formula & symmetry & functional & result \\
\hline
Rb2CaPu3O12 & C2 & r2SCAN shifted to the HSE06 gap & refractive index at long wavelengths 2.07; electronic permittivity 4.30; refractive index at 589 nm 2.22; birefringence at long wavelengths 0.147; birefringence at 589 nm 0.306; onset of direct absorption at 1 per μm 2.66 eV \\
monoclinic Ba$_{2}$BiTaO$_{6}$ & - & r2SCAN shifted to the HSE06 gap + spin-orbit coupling & refractive index at long wavelengths 2.24; electronic permittivity 5.02; refractive index at 589 nm 2.34; birefringence at long wavelengths 0.019; birefringence at 589 nm 0.015; Abbe number 14 \\